{"compound": "Hf₂S", "space_group": "P6₃/mmc, hexagonal", "method": "r²SCAN", "cell volume V [Å³]": 114.8, "number of atoms in the cell": 6}
{"compound": "Cu₅PO₄Te", "space_group": "P4/nmm, tetragonal", "method": "GGA-PBEsol", "volume of the unit cell (22 atoms) [Å³]": 282.2}
{"compound": "PbSnS2", "space_group": "Pmc21", "method": "LDA", "volume of the unit cell (Z = 2) [Å³]": 188.7}
{"compound": "orthorhombic ZnSiN2", "space_group": "Pna21", "method": "GGA-PBE", "volume of the unit cell (Z = 4) [Å³]": 169.1}
{"compound": "tetradymite-type Sb₂SeTe₂", "space_group": "R3̄m, rhombohedral", "method": "PET-MAD-S 1.6+D3(BJ) (machine-learned potential)", "unit cell volume (hexagonal axes, Z = 3) [Å³]": 466.3, "volume per atom [Å³]": 31.09}
{"compound": "AuLi₂", "space_group": "I4/mcm, tetragonal", "method": "LDA", "unit cell volume (12 atoms) [Å³]": 200.0}
{"compound": "PbSn₂Si", "space_group": "P4̄m2, tetragonal", "method": "GGA-PBEsol", "cell volume V [Å³]": 128.0, "number of atoms in the cell": 4}
{"compound": "HfNa₂I₆", "space_group": "R3̄, rhombohedral", "method": "r2SCAN+D3(BJ)", "cell volume V (hexagonal axes, Z = 3) [Å³]": 1019, "volume per atom [Å³]": 37.72}
{"compound": "(H₃O)Ti₂O₃(HF)F₃·2H₂O", "space_group": "P1̄, triclinic", "method": "r²SCAN", "unit-cell volume [Å³]": 388.4, "number of formula units Z": 2, "volume per atom [Å³]": 9.710}
{"compound": "Si₃GeO₈", "space_group": "Immm, orthorhombic", "method": "LDA", "volume of the conventional unit cell [Å³]": 194.0, "number of formula units Z": 2}
{"compound": "C₂N₂Te", "space_group": "Cmce, orthorhombic", "method": "rVV10", "unit-cell volume [Å³]": 867.4, "number of atoms in the cell": 40, "volume per atom [Å³]": 21.68}
{"compound": "YPo", "space_group": "Fm-3m", "method": "r²SCAN", "unit cell volume [Å³]": 254.3, "number of atoms in the cell": 8}
{"compound": "Zn₂IrMg", "space_group": "I4̄m2, tetragonal", "method": "r2SCAN+SOC", "unit-cell volume (8 atoms) [Å³]": 115.4, "volume per atom [Å³]": 14.42}
{"compound": "SnAuAg₄Sb₂", "space_group": "P4̄m2, tetragonal", "method": "GGA-PBEsol", "unit cell volume (Z = 1) [Å³]": 159.2}
{"compound": "Sn₅Si₃", "space_group": "Cm, monoclinic", "method": "GFN1-xTB (tight binding)", "cell volume V [Å³]": 463.0, "number of formula units Z": 2}
{"compound": "GaHg₂CuS₄", "space_group": "I4̄2m, tetragonal", "method": "r²SCAN", "cell volume V [Å³]": 352.9, "number of formula units Z": 2}
{"compound": "MoWO₆", "space_group": "Amm2, orthorhombic", "method": "GGA-PBE", "unit cell volume [Å³]": 231.4, "number of formula units Z": 2}
{"compound": "In₃HfSc₂", "space_group": "P4/mmm, tetragonal", "method": "r²SCAN", "volume of the unit cell (6 atoms) [Å³]": 131.1}
{"compound": "Y3Au3Ag3AlGa2", "space_group": "Imm2", "method": "r²SCAN", "unit-cell volume (24 atoms) [Å³]": 469.9, "volume per atom [Å³]": 19.58}
{"compound": "cubic BaF₂", "space_group": "Fm3̄m, cubic", "method": "SevenNet-0 (machine-learned potential)", "conventional cell volume (Z = 4) [Å³]": 247.0}
{"compound": "Sn₂MgO₃", "space_group": "P4mm, tetragonal", "method": "r2SCAN+D3(BJ)", "unit-cell volume (Z = 2) [Å³]": 207.8}
{"compound": "Cu₂Ni₅Ru", "space_group": "P6̄m2, hexagonal", "method": "MACE-MPA-0 (machine-learned potential)", "volume of the conventional unit cell (Z = 1) [Å³]": 93.35}
{"compound": "AlInMgTe₄", "space_group": "I4̄, tetragonal", "method": "r²SCAN", "volume of the unit cell [Å³]": 480.8, "number of formula units Z": 2, "volume per atom [Å³]": 34.34}
{"compound": "CsSbN₂", "space_group": "C2/c, monoclinic", "method": "r²SCAN", "unit cell volume [Å³]": 433.0, "number of formula units Z": 4}